Computed values

With r2SCAN+rVV10, we obtain for Li4Sn (R-3m, No. 166) a volume of the conventional unit cell (hexagonal axes) of 266.8 Å³ and a number of atoms in the cell of 15.

With DFT (PBEsol), we obtain for MgRhAl (I4mm, No. 107) a volume of the conventional unit cell of 92.34 Å³ and a number of atoms in the cell of 6.

With DFT-LDA, we obtain for Ti2Te (P63/mmc, No. 194) a volume of the conventional unit cell (6 atoms) of 114.0 Å³ and a volume per atom of 19.00 Å³.

Calculations on SrV3Si2 (P4/mmm, No. 123) with r2SCAN meta-GGA yield a volume of the conventional unit cell (6 atoms) of 99.60 Å³.